AgLaSn (P4/nmm, No. 129) by MACE-MPA-0 (machine-learned potential) => cell volume V 165.2 Å³, number of atoms in the cell 6, volume per atom 27.53 Å³
Mn2CrVTe6 (R3, No. 146) by r2SCAN+rVV10 => conventional cell volume (hexagonal axes) 764.1 Å³, number of atoms in the cell 30, volume per atom 25.47 Å³
RuSi3O8 (Immm, No. 71) by SevenNet-l3i5 (machine-learned potential) => unit cell volume 212.4 Å³, number of formula units Z 2, volume per atom 8.849 Å³
Rb5Hg3 (P3m1, No. 156) by GGA-PBE => cell volume V (Z = 1) 505.7 Å³, volume per atom 63.22 Å³
Cs2CdTe2 (Ibam, No. 72) by HSE => unit cell volume 932.7 Å³, number of formula units Z 4
Ba3Lu2S6 (I4/mmm) by vdW-DF2 => unit cell volume (22 atoms) 694.1 Å³
Cs8MnGa7O16(OH)4 (P1, No. 1) by r2SCAN+rVV10 => unit cell volume (Z = 1) 671.6 Å³
Ga7NP6 (R3m, No. 160) by r²SCAN => unit cell volume (hexagonal axes, Z = 3) 796.4 Å³
Ti2Co3Al2 (R3m, No. 160) by r²SCAN => volume of the unit cell (hexagonal axes) 283.4 Å³, number of formula units Z 3
SrMgFeH5 (I4/mmm) by r²SCAN => unit cell volume (Z = 4) 320.6 Å³, volume per atom 10.02 Å³
LiSrBiSe3 (Imm2) by r2SCAN+rVV10 => cell volume V (Z = 2) 318.4 Å³
BiSbS3 (Pnma, No. 62) by HSE06+D3 => unit-cell volume 465.8 Å³, number of atoms in the cell 20
rock-salt InSb (Fm-3m, No. 225) by SevenNet-l3i5 (machine-learned potential) => unit cell volume (8 atoms) 231.9 Å³, volume per atom 28.98 Å³
Li4Mn2P3 (C222, No. 21) by r²SCAN => unit cell volume (36 atoms) 582.5 Å³
BaHfV2O8 (P-3m1, No. 164) by r²SCAN => unit cell volume 199.1 Å³, number of formula units Z 1
CoGaGeO5 (Pnnm, No. 58) by r2SCAN+U => unit cell volume 372.8 Å³, number of formula units Z 4
RaPTe3 (P21/c, No. 14) by r2SCAN+rVV10 => volume of the unit cell 725.2 Å³, number of formula units Z 4
famatinite-type Ga3AlAs4 by r²SCAN => unit cell volume 364.5 Å³, number of formula units Z 2
zinc-blende ZnSe (F-43m) by PET-OMat-S+D3(BJ) (machine-learned potential) => unit cell volume 181.4 Å³, number of atoms in the cell 8, volume per atom 22.68 Å³
AgAlS2 (R3m, No. 160) by GGA-PBEsol => unit cell volume (hexagonal axes) 215.9 Å³, number of atoms in the cell 12
CdGaON (Pca21, No. 29) by r²SCAN => cell volume V (Z = 4) 214.7 Å³, volume per atom 13.42 Å³
Pd2S3 (R-3m, No. 166) by r2SCAN+rVV10 => cell volume (hexagonal axes, Z = 6) 520.0 Å³, volume per atom 17.33 Å³
KCl by r2SCAN+rVV10 => cell volume (Z = 4) 242.3 Å³
NbV3C2As2 (P3m1, No. 156) by r²SCAN => volume of the conventional unit cell (Z = 1) 99.44 Å³
Y8FeSb3Se4 (R-3m, No. 166) by GGA-PBEsol => cell volume (hexagonal axes, Z = 3) 1209 Å³
L10 NiPd (P4/mmm) by GGA-PBEsol => unit cell volume (Z = 1) 25.23 Å³
Ti6GeC4As (P-6m2, No. 187) by r²SCAN => cell volume (Z = 1) 146.9 Å³, volume per atom 12.24 Å³
CrTaN2 (R-3m) by GGA-PBEsol => cell volume (hexagonal axes) 113.3 Å³, number of formula units Z 3, volume per atom 9.445 Å³
Ti4Ag2Au3C3 (P63/mmc, No. 194) by r²SCAN => unit cell volume 336.0 Å³, number of atoms in the cell 24
MgCu2HfTe4 (I-42m, No. 121) by PET-MAD-S 1.6 (machine-learned potential) => cell volume 477.0 Å³, number of atoms in the cell 16
epsilon-InSe (P-6m2) by PET-MAD-S 1.6+D3(BJ) (machine-learned potential) => cell volume 234.0 Å³, number of formula units Z 4
TlSnF3 (Pc, No. 7) by r2SCAN+rVV10 => volume of the conventional unit cell (10 atoms) 187.5 Å³, volume per atom 18.75 Å³